DFT results

At the GGA-PBEsol level, Sn2AgCuSc2S6 [Cm] (remark: doubtful: the cell and its end members may not have kept one structure) shows an energy of mixing from ScCuSnS3 and ScAgSnS3 in the Cmc21 structure of 16.86 meV/atom.